{"compound": "Ba7Sr2Al6O18", "space_group": "No. 58", "system": "temperature: 600", "method": "Boltzmann equation in PET-MAD, on a structure that the potential relaxed and DFT didn't", "mean lattice thermal conductivity κ_L at 600 K (BTE, machine learning potential) [W/m-K]": 1.13, "BTE-calculated κ_latt in the direction of easiest heat flow at 600 K (ML interatomic potential) [W/m-K]": 1.23, "lattice contribution to the thermal conductivity at 600 K, minimized over direction (Boltzmann equation, ML interatomic potential) [W/m-K]": 1.05, "ratio of κ_L along the most conductive direction to that along the least conductive at 600 K (Boltzmann transport, ML interatomic potential)": 1.18, "average isotopically pure lattice thermal conductivity at 600 K (BTE, machine-learning potential) [W/m-K]": 1.13, "average phonon broadening relative to mode frequency at 600 K from the BTE with a machine-learning force field [%]": 6.70}
{"compound": "SrAgCrSe3", "space_group": "P21/m", "method": "r2SCAN meta-GGA", "mean Bader charge on silver atoms [e]": 0.17, "mean Bader charge on strontium atoms [e]": 1.52, "mean Bader charge on chromium atoms [e]": 1.26, "mean Bader charge on selenium atoms [e]": -0.98}
{"compound": "KNa2O(OH)", "space_group": "I4mm", "method": "r2SCAN meta-GGA", "electron effective mass in the ab plane [m_0]": 0.43, "effective electron mass in the c direction [m_0]": 0.39}
{"compound": "InGaZnO4", "space_group": "No. 10", "system": "F_i–Li_Zn center, an ordered alloy", "method": "HSE06 hybrid DFT", "remark": "Li_Zn–F_i(+2) can rearrange into a lower defect; Li_Zn–F_i can rearrange into a lower defect", "transition level ε(2+/+) measured from the VBM [eV]": 0.07, "transition level ε(2+/+) measured down from the CBM [eV]": 2.91}